With PBEsol, we obtain for trigonal GeSi₃O₈ (P312) a unit cell volume of 391.9 Å³ and a number of formula units Z of 2.